[DFT (r2SCAN)] BaCa2Mg in P4mm, (110) surface, 5.8 Å film: vacuum work function = 2.59 eV
[PBE0-1/3] MgZn6S7 in R3m, neutral Zn vacancy (site 3 of 6), 42-atom cell (remark: doubtful: the moment doesn't fit the electron count, so bands are partly filled on this k-mesh): theoretical max. energy gap near E_F = 3.200 eV, theoretical gap between the highest occupied and lowest unoccupied levels = 0.000 eV, net spin magnetization integrated over the cell = 1 Bohr magnetons, largest local magnetic moment (spin contribution) = 0.473 Bohr magnetons
[r²SCAN with HSE06 band edges] double perovskite Sr2CaWO6 in No. 14, nitrogen replacing oxygen, site 4e at 0.27 0.73 0.45, in the growth that favours it most (remark: further charges may be stable): E_f(q = +3, E_F = E_VBM) = -2.48 eV, E_f(q = +2, E_F = E_VBM) = -1.70 eV, E_f(q = +1, E_F = E_VBM) = 0.28 eV, E_f(q = 0, E_F = E_VBM) = 2.22 eV, E_f(q = -1, E_F = E_VBM) = 4.19 eV
[r²SCAN+rVV10] Bi2TeSe2 in R3m: u_rms,∥c(Bi, 298 K) = 0.128 Å, root-mean-square displacement of bismuth perpendicular to the c axis at 298 K = 0.110 Å, u_rms,∥c(Te, 298 K) = 0.114 Å, root-mean-square displacement of tellurium perpendicular to the c axis at 298 K = 0.110 Å, u_rms,∥c(Se, 298 K) = 0.113 Å, root-mean-square displacement of selenium perpendicular to the c axis at 298 K = 0.111 Å